Within rVV10, Li2ReCl6 (R-3) (remark: other calculations of this phase find no net moment) is found to have a net moment of 3.00 μB/formula unit.

Cr3FeAl4 (P4/mmm) was studied in DFT (LDA) (remark: not the ground state), where its net moment equals 7.97 μB/formula unit.

Within DFT (r2SCAN), YCo2Al3 (Imma) is found to have a net moment of 2.71 μB/formula unit.

Within v2-sregTM, TiAg (Pmma) (remark: another spin order may be lower) is found to have a total spin moment per formula unit of 1.16 μB.

TaReS2Se2 (P-6m2) was studied in DFT (PBE), where its total spin moment equals 0.36 μB per formula unit.

VPt2SSe5 (Cm) was studied in r2SCAN+D3(BJ) (remark: another spin order may be lower), where its magnetic moment equals 1.01 μB/formula unit.

Within DFT (r2SCAN), YCoGeH (P4/nmm) is found to have a net moment of 0.00 μB/formula unit.

Within DFT (r2SCAN), Mo2AlGe3 (C2) is found to have a net moment of 0.73 μB/formula unit.

Within DFT (PBE), CsAlSi (P4/nmm) is found to have a net magnetic moment of 0.00 μB/formula unit.

Within DFT (PBE), Cs2Ag2SnTe4 (P42/mcm) is found to have a total magnetic moment of 0.00 μB per formula unit.

Within r2SCAN+rVV10, Ag2CuPO4 (P21/c) (remark: the magnetic order is undecided) is found to have a total spin moment per formula unit of 0.87 μB.

Within DFT (r2SCAN), Pt2Ni5 (I4/mmm) (remark: another spin order may be lower) is found to have a total spin moment of 4.17 μB per formula unit.

CrSn2O4(PO4)2 (Pbcn) was studied in r2SCAN+rVV10, where its magnetic moment per formula unit equals 0.00 μB.

CaIr2Si (I4_1/amd) was studied in DFT (r2SCAN), where its magnetic moment equals 0.10 μB/formula unit.

La9Al5S21 (P6_3) was studied in hybrid DFT (HSE06), where its total magnetic moment equals 0.00 μB per formula unit.

Within DFT (r2SCAN), Fe4Co2NiIr (P4mm) is found to have a magnetic moment per formula unit of 17.7 μB.